First-principles data

C$_3$H$_3$CsN$_2$O$_3$S (No. 14) was studied in r2SCAN+rVV10 shifted to the HSE06 gap, where its 589 nm index of refraction with vibration direction nearly normal to (001) equals 1.65, its refractive index for 589 nm light polarised parallel to the b-axis equals 1.67 and its n (λ = 589 nm, E at 10° to a) equals 1.75.
Within r2SCAN shifted to the HSE06 gap, Eu$_5$(BO$_3$)$_3$Cl (No. 20) is found to have a calculated excess of the optical onset over the energy gap of 0.13 eV, a direct optical absorption onset E$_{onset}$ at 10 μm⁻¹ of 3.08 eV, a direct optical absorption coefficient α at λ = 589 nm of 0.00 per μm and an ideal solar cell efficiency η (thickness L = 0.5 μm, direct absorption) of 12.5 %.